Calculated properties

La4NiTe3 (Cmmm) by r2SCAN+rVV10 => volume of the unit cell (Z = 2) 513.0 Å³
Mn5FeCr6N12 (P4/mmm) by r2SCAN meta-GGA => volume of the unit cell (Z = 1) 217.0 Å³, volume per atom 9.040 Å³